Calculated properties

Within HSE06, melt-quenched amorphous Si–Sr–Ti–O–N (19.9 at.% Si, 17.9 at.% Sr, 2.8 at.% Ti, 51 at.% O and 8.3 at.% N) (remark: a learned potential made the glass) is found to have a theoretical electronic band gap taking tail states into account of 3.900 eV.